Computed values

According to PBE, LiAlCl4 in P-42c has a unit cell volume (12 atoms) of 333.7 Å³ and a volume per atom of 27.80 Å³. At the PET-MAD-S 1.6 (machine-learned potential) level, MgO in No. 156 shows a unit cell volume (Z = 6) of 142.4 Å³. At the PBE level, Mg2Si in Fm-3m shows a conventional cell volume (12 atoms) of 257.2 Å³. At the PET-OMat-S+D3(BJ) (machine-learned potential) level, AgSnSb in No. 216 shows a volume of the unit cell (Z = 4) of 307.4 Å³ and a volume per atom of 25.62 Å³. At the r²SCAN level, Ba7CaYFe in No. 164 shows a unit cell volume (20 atoms) of 1081 Å³. According to PBE, spinel FeIn2S4 has a unit cell volume of 1235 Å³ and a number of atoms in the cell of 56. According to r²SCAN, Cs4H4TeSSe2 in Cm has a volume of the conventional unit cell of 844.3 Å³, a number of formula units Z of 2 and a volume per atom of 35.18 Å³. According to HSE06, BaAu2InS4 in I222 has a volume of the unit cell (16 atoms) of 397.1 Å³ and a volume per atom of 24.82 Å³. At the r²SCAN level, HfW4Re3Os2 in P4/mmm shows a unit cell volume of 156.3 Å³, a number of atoms in the cell of 10 and a volume per atom of 15.63 Å³. According to r²SCAN, ScNi2Si in No. 63 has a cell volume of 216.2 Å³ and a number of atoms in the cell of 16. According to MACE-MPA-0 (machine-learned potential), Nb2GeAs in No. 194 (remark: doubtful: it relaxed to a cell whose proportions differ from the given one's by over 8%) has a unit cell volume of 143.9 Å³, a number of formula units Z of 2 and a volume per atom of 17.98 Å³. According to optB88-vdW, 1T-CrTe2 in No. 164 has a conventional cell volume of 80.63 Å³ and a number of atoms in the cell of 3. At the SevenNet-l3i5 (machine-learned potential) level, Fe2P2O7 in C2/m (remark: doubtful: it relaxed to a cell whose proportions differ from the given one's by over 8%) shows a unit cell volume of 252.7 Å³ and a number of formula units Z of 2. At the r2SCAN+rVV10 level, Ga2SiF6 in No. 164 shows a cell volume of 119.8 Å³ and a number of atoms in the cell of 9. At the rev-vdW-DF2 level, Mn2AsCl in P4mm (remark: not the ground state) shows a unit cell volume of 70.22 Å³ and a number of formula units Z of 1. According to r2SCAN+rVV10, BaAg2SiTe4 in No. 23 has a volume of the unit cell (16 atoms) of 506.2 Å³ and a volume per atom of 31.64 Å³. At the SevenNet-l3i5 (machine-learned potential) level, ScPdNiGa in No. 216 shows a conventional cell volume (Z = 4) of 242.2 Å³. At the PBEsol level, ZnTe in No. 181 shows a unit-cell volume (6 atoms) of 150.7 Å³. At the r²SCAN level, TaCoNi in Cmcm shows a unit cell volume of 152.8 Å³, a number of formula units Z of 4 and a volume per atom of 12.74 Å³. At the PET-OMat-S (machine-learned potential) level, Mg4S2SeTe in No. 12 shows a volume of the conventional unit cell of 332.6 Å³ and a number of atoms in the cell of 16. At the r²SCAN level, Ba2CaB2S6 in C2/m shows a conventional cell volume of 531.8 Å³ and a number of formula units Z of 2. At the HSE06 level, Ca4Ag16Bi3Sb in No. 215 shows a unit-cell volume of 522.4 Å³, a number of formula units Z of 1 and a volume per atom of 21.77 Å³. At the r²SCAN level, OsSi7 in No. 148 shows a volume of the conventional unit cell (hexagonal axes) of 386.9 Å³ and a number of atoms in the cell of 24. According to PET-OMat-S (machine-learned potential), UPtGa5 in P4/mmm (remark: not the ground state) has a conventional cell volume (7 atoms) of 130.4 Å³. According to vdW-DF2, Ta3Nb3As3Sb2P in No. 5 has a unit cell volume (24 atoms) of 484.8 Å³. At the r²SCAN level, Ti2BCl2 in No. 166 shows a cell volume (hexagonal axes) of 251.7 Å³ and a number of atoms in the cell of 15. At the PBEsol level, SrPtZn2 in No. 166 shows a volume of the unit cell (hexagonal axes) of 257.1 Å³, a number of atoms in the cell of 12 and a volume per atom of 21.43 Å³. At the PET-OMat-S (machine-learned potential) level, InGa2Sb3 in No. 119 shows a cell volume V (Z = 2) of 385.7 Å³. At the r2SCAN+D3 level, B1 CdO shows a unit cell volume (Z = 4) of 103.0 Å³. According to r²SCAN, NaVSiO5 in No. 15 has a unit cell volume of 339.2 Å³ and a number of atoms in the cell of 32. At the LDA level, CuNi3Zn4 in No. 139 shows a unit cell volume of 178.6 Å³ and a number of atoms in the cell of 16. At the MACE-MPA-0 (machine-learned potential) level, SrLiSn in P-6m2 shows a unit cell volume (Z = 1) of 85.91 Å³ and a volume per atom of 28.64 Å³.